Computed values

1. LaGaZn in C2/m: r2SCAN Zn-site bond length averaged over the 4 nearest neighbours 2.743 Å